First-principles data

* CaNiRhGa2 [I-4m2]: r²SCAN shear modulus of elasticity 41.5 GPa, elastic modulus (E) 109 GPa, Poisson's ratio σ 0.31, ρ 6.55 g/cc, B 94.4 GPa, universal anisotropy factor AU 0.33